1. SrGaWO5 (C2/c): r²SCAN+U and HSE06 (remark: has imaginary modes) optical dielectric constant 4.88, real part of the refractive index 2.21, birefringence 0.634, sub-bandgap reflectance 0.142, clamped-ion polarisability 14.7 Å³ per formula unit, frequency of the highest polar LO mode 808 cm^-1
2. GaSbO4 (Cmmm): r²SCANh optical dielectric constant 3.87, lowest zone-centre optical mode frequency 145 cm^-1, maximum phonon frequency ω_max at Γ (with NAC) 819 cm^-1